{"compound": "CaPdP2O7", "space_group": "Imma", "method": "r2SCAN meta-GGA", "static relative permittivity": 9.8}
{"compound": "Sr2SnSe3", "space_group": "P-3m1", "method": "DFT (PBEsol)", "remark": "doubtful", "static relative permittivity": 26.7}